DFT results

1. Ga4PAsSb2 in Pm: PBEsol unit cell volume 199.7 Å³, number of atoms in the cell 8
2. KSnF5 in No. 20: PBE unit cell volume 535.4 Å³, number of atoms in the cell 28
3. Zr2Fe2Al in Immm: HSE06 unit-cell volume 159.6 Å³, number of atoms in the cell 10
4. Li2GaAlGe2 in No. 160: PET-OMat-S (machine-learned potential) unit cell volume (hexagonal axes) 328.4 Å³, number of atoms in the cell 18
5. Nb6Al7 in No. 166: r²SCAN unit cell volume (hexagonal axes) 632.7 Å³, number of atoms in the cell 39
6. HfNb3 in No. 187: r²SCAN unit cell volume (4 atoms) 77.20 Å³
7. SrCO3 in No. 12: HSE06 unit cell volume (20 atoms) 272.6 Å³
8. ScYO2 in R-3m: LDA cell volume (hexagonal axes, Z = 3) 177.3 Å³, volume per atom 14.78 Å³